First-principles data

1. Hf₂(CN₂)N₂ (P-3m1): r2SCAN meta-GGA conduction-band effective mass parallel to the ab plane 0.65 mₑ, electron m* (∥ c) 3.8 mₑ
2. K₅SbO₅ (C2): r2SCAN meta-GGA conduction-band effective mass at 15° from the normal to the (001) plane 0.46 mₑ, electron effective mass along a direction 15° from [100] 0.49 mₑ, electron effective mass along b 0.51 mₑ
3. cesium barium uranium telluride Cs₃Ba₂UTe₆ (C2/m): r2SCAN+rVV10 electron effective mass along a direction 10° from [100] 1.7 mₑ, conduction-band effective mass at 10° from the normal to the (001) plane 8.5 mₑ, electron effective mass along b 22 mₑ
4. Y₃ONS₂ (C2/m): r2SCAN meta-GGA electron effective mass along b 0.46 mₑ, electron effective mass at 5° from the c axis 2.3 mₑ, effective electron mass at 5° to the a* axis 7.2 mₑ
5. K2CaMgBi2 (P-4m2): r2SCAN+rVV10 conduction-band effective mass parallel to the ab plane 0.13 mₑ, electron m* (∥ c) 0.17 mₑ
6. (C8H12N2)(C2H2O4) (P-1): r2SCAN+rVV10 electron effective mass along b 2.7 mₑ, electron effective mass along a direction 3° from [100] 3.9 mₑ
7. potassium lead bromide K₂PbBr₄ (Cmmm): r2SCAN+rVV10 electron m* (∥ c) 0.31 mₑ, electron mass parallel to the a-axis 2.7 mₑ, electron effective mass along b 5.0 mₑ
8. C₈H₄Cl₂N₂ (C2/c): r2SCAN+rVV10 conduction-band effective mass at 9° from the normal to the (001) plane 2.8 mₑ, electron effective mass along a direction 9° from [100] 3.2 mₑ, electron effective mass along b 40 mₑ
9. C₁₅H₁₂N₄O₄ (P-1): r2SCAN+rVV10 m_e* at 22° from [110] 2.5 mₑ, m_e* at 8° from [10−1] 7.3 mₑ
10. LiGaPaBr6 (P-31c): r2SCAN+rVV10 conduction-band effective mass parallel to the ab plane 22 mₑ, electron m* (∥ c) 29 mₑ
11. BaCu2V2O8 (I-42d): r2SCAN meta-GGA conduction-band effective mass parallel to the ab plane 31 mₑ, electron m* (∥ c) 11 mₑ
12. potassium sodium zinc phosphide KNaZn₂P₂ (P-3m1): r2SCAN meta-GGA conduction-band effective mass parallel to the ab plane 0.32 mₑ, electron m* (∥ c) 0.71 mₑ
13. lithium promethium yttrium telluride Li₃Pm₂YTe₆ (C2/m): r2SCAN+rVV10 electron mass parallel to the a-axis 0.37 mₑ, electron effective mass along b 0.37 mₑ, out-of-plane (⊥ ab) electron effective mass m* 0.46 mₑ
14. Hf2ON2 (P1): r2SCAN meta-GGA m_e* at 14° from [01−1] 0.63 mₑ, effective electron mass at 14° to the a* axis 0.70 mₑ, m_e* at 5° from [011] 0.76 mₑ
15. Bi₂W₃O₁₀(TeO₃)₂ (C2/c): r2SCAN meta-GGA effective electron mass at 8° to the a* axis 4.1 mₑ, electron effective mass along b 5.2 mₑ, electron effective mass at 8° from the c axis 5.3 mₑ
16. NbOF₃ (Aem2): r2SCAN+rVV10 electron m* (∥ c) 0.40 mₑ, electron mass parallel to the a-axis 0.95 mₑ